Crystal, Symmetry, Case, Theory, Remark, Result, experiment
Zn₂NiSbO₆, P2₁/m, -, r2SCAN+U shifted to the HSE06 gap, -, refractive index at long wavelengths 2.51; electronic permittivity 6.31; refractive index at 589 nm 3.11; birefringence at long wavelengths 0.593; birefringence at 589 nm 1.665; onset of direct absorption at 1 per μm 1.49 eV, -
LiSr₂SiO₄F, P2₁/m, -, hybrid DFT (HSE06), -, calculated least direct gap 6.81 eV; calculated band gap with spin-orbit coupling 6.73 eV, -
BiPO₄, P2₁/m, -, r2SCAN shifted to the HSE06 gap, -, refractive index at long wavelengths 1.92; electronic permittivity 3.69; refractive index at 589 nm 1.96; birefringence at long wavelengths 0.080; birefringence at 589 nm 0.084; Abbe number 36, -
Al₀.₅Ga₀.₅As/GaAs(001) heterostructure with an interfacial As atom replaced by Te, -, 1.56×10¹⁴/cm², DFT (r2SCAN), -, "energy relative to the main interface site (in place of As, in the interior of GaAs) -0.01 eV; energy relative to the main interface site (in place of As, in the seventh atomic layer of GaAs) -0.01 eV; energy relative to the main interface site (in place of As, in the third atomic layer of GaAs) 0.00 eV; energy relative to the main interface site (in place of As, in the first atomic layer of GaAs) 0.01 eV; energy relative to the main interface site (in place of As, in the second atomic layer of Al0.5Ga0.5As) 0.03 eV; energy relative to the main interface site (in place of As, in the interior of Al0.5Ga0.5As) 0.00 eV", -
SrYCuTe₂S, Cmcm, -, r2SCAN + spin-orbit coupling, "The undoped crystal's own electrons and holes change the coefficient by 10 μV/K or more up to 10¹⁸ per cm³ at 900 K, and the second set's often at heavier doping and lower temperature too. Those values hang on the gap, and on giving electrons and holes the same relaxation time. r2SCAN usually makes a gap too narrow. HSE06 gives these bands a gap of 1.04 eV", undoped conductivity over relaxation time (600 K) 0.0038 ×10¹⁸ per Ω m s; undoped conductivity over relaxation time (900 K) 0.071 ×10¹⁸ per Ω m s, -
HfRe, Fd3̄m, -, DFT (PBEsol), -, bulk modulus 229 GPa, -
Y₂Pt₃InAl₄, P4̄m2, -, DFT (r2SCAN), -, field gradient Vzz (Y) 5.67 ×10²¹ V/m²; field gradient's asymmetry (Y) 0.08; field gradient Vzz (In) -6.65 ×10²¹ V/m²; field gradient's asymmetry (In) 0.00; quadrupole coupling size (In) 124 MHz; highest NQR line (In) 20.7 MHz, -
CuInₓAl₁₋ₓTe₂ (x = 0.9), I4̄2d, disordered solid solution, hybrid DFT (HSE06), -, "gaps to the conduction edge at other points (zone-boundary point k = (0.5, 0.5, 0)) 1.50 eV", -
RePO₅, C2/c, -, hybrid DFT (HSE06), -, calculated least direct gap 1.14 eV, -
Lu₃Fe₂Co₆Ni, R3̄m, -, DFT (PBEsol), -, volume 14 Å³/atom, -
Ba₃OsN₃, P6₃/m, -, "r2SCAN+rVV10, without spin-orbit coupling, averaged at 300 K, over all directions", -, mean hole mass 2.35 mₑ, -
ZrTe₂, R3̄m, "+1% biaxial strain in (0001), no Poisson relaxation", BEEF-vdW, -, lowest optical phonon at the zone centre (negative if imaginary) 91.90 cm⁻¹, -
MoO₃, Pc, conduction electrons, r2SCAN + spin-orbit coupling, -, Seebeck coefficient at 300 K (doping 1e+18 per cm³) -637 μV/K; Seebeck coefficient at 300 K (doping 1e+19 per cm³) -440 μV/K; Seebeck coefficient at 300 K (doping 1e+20 per cm³) -249 μV/K; Seebeck coefficient at 300 K (doping 1e+21 per cm³) -91 μV/K, -
MgHfPt₆, P4/mmm, -, DFT (r2SCAN), -, states at Fermi level with spin-orbit coupling 0.69 per eV per atom; cohesive energy with spin-orbit coupling 5.72 eV/atom, -
BeMn₃O₄, I4̄2m, -, r2SCAN+U, -, formation energy -2.2 eV/atom, -
Y₂MgNi₄Sn₃, P4̄m2, -, DFT (r2SCAN), -, field gradient Vzz (Y) 2.14 ×10²¹ V/m²; field gradient's asymmetry (Y) 0.70; field gradient Vzz (Mg) 0.22 ×10²¹ V/m²; field gradient's asymmetry (Mg) 0.00; quadrupole coupling size (Mg) 1.04 MHz; highest NQR line (Mg) 0.313 MHz, -
SrCo6O11, P63/mmc, at 600 K, r2SCAN+U, -, lattice thermal conductivity 6.0 W/(m K); isotopically pure lattice thermal conductivity 6.1 W/(m K); lattice thermal conductivity in 100 nm grains 4.7 W/(m K); lattice thermal diffusivity 1.5 mm²/s; isochoric heat capacity 3.92 MJ/(m³ K); heat capacity weighted anharmonic linewidth percent of frequency 2.0, -
Hf₃NbFe₂, Fd3̄m, -, DFT (r2SCAN), -, volume 18 Å³/atom, -
C₃₆H₂₀F₄N₁₀O₈, P1̄, -, r2SCAN+rVV10, -, nearest neighbours (C–H) 1.08 Å; nearest neighbours (C–N) 1.17 Å; nearest neighbours (O–N) 1.22 Å; nearest neighbours (C–F) 1.34 Å; nearest neighbours (C–C) 1.38 Å, -
YCoGe2, Cmcm, -, DFT (r2SCAN), -, superconducting gap 0.045 meV; London penetration depth 50 nm; coherence length 1900 nm; Sommerfeld coefficient with phonon enhancement 5.6 mJ/(K² mol of formula units); states of both spins at Fermi level 0.42 per eV per atom; plasma energy 4.6 eV, -
MnFe₄Pd₄Ni, P4mm, -, PET-OMat-S (machine-learned potential), without LO-TO splitting, highest zone-center phonon frequency 247 cm-1, -
LaAg8Sn3, P3m1, -, DFT (r2SCAN), -, nearest neighbours (Ag–Ag) 2.77 Å; nearest neighbours (Ag–Sn) 3.14 Å; nearest neighbours (La–Ag) 3.30 Å, -
RbIrTe₂(112̄0) surface, R3̄m, 8.2-Å-thick slab, DFT (r2SCAN), -, calculated smallest direct gap 0.589 eV, -
tetragonal ZnGeP₂ (100)/orthorhombic BaI₂ (100) stack, -, -, r2SCAN+rVV10, -, work of separation 0.63 J/m²; shortest distance across 2.70 Å; interface dipole 0.28 eV, -
Y2Zn3Ga, Pmm2, -, DFT (r2SCAN), -, field gradient Vzz (Ga) 7.28 ×10²¹ V/m²; field gradient's asymmetry (Ga) 0.07; quadrupole coupling size (Ga) 30.1 MHz; highest NQR line (Ga) 15.1 MHz, -
pyrite FeS2, Pa-3, -, r2SCAN+D4, -, elastic constant C33 421 GPa; elastic constant C44 125 GPa; elastic constant C66 125 GPa, "C44 = 109.4 GPa (pyrite, single crystal, 298 K)"
Ba₂Pd₃AuIn₄, C222, "lanthanum-on-barium substitution, 1 in every 6 substituted", DFT (r2SCAN), doubtful: it includes the strain energy of another functional's geometry, substitution energy -0.2 eV, -
Pb₂CdSnSe₄, P2/m, -, MACE-MPA-0 (machine-learned potential), -, bulk modulus 46 GPa, -
Zr₃NiS, Pnma, -, DFT (r2SCAN), -, nearest neighbours (Zr–Ni) 2.56 Å; nearest neighbours (Zr–S) 2.62 Å, -
SrMgIn, P6̄2m, -, DFT (r2SCAN), -, nearest neighbours (Mg–In) 3.06 Å; nearest neighbours (Sr–In) 3.41 Å, -
CsAgDyCl₅, C2/c, -, r2SCAN+rVV10, -, formation energy -2.1 eV/atom, -
Pt₂AuAl, P4/mmm, -, DFT (r2SCAN), -, unscreened plasma energy of free electrons 7.12 eV; least unscreened plasma energy over polarisations 6.61 eV; lowest plasmon 16.90 eV; plasmonic quality −ε1/ε2 at 633 nm 0.59; sunlight absorbed by an opaque piece 32 %; daylight through a 10 nm film 30 %, -